Calculated properties

With r2SCAN, we obtain for YRh₂B₂ [#139] an average imaginary part of the interband relative permittivity (800–2500 nm) of 17. Calculations on Cs3In2PuBr9 [C2/m] with r2SCAN+U yield a 5p orbital population per Cs atom (occupied states) of 6.0, a centre of gravity of the occupied Cs 5p states with respect to the Fermi energy of -9.00 eV, a 5s orbital population per In atom (occupied states) of 1.6, a centre of gravity of the occupied In 5s states with respect to the Fermi energy of -3.68 eV, a 5p orbital population per In atom (occupied states) of 1.2 and a 6d orbital population per Pu atom (occupied states) of 1.9.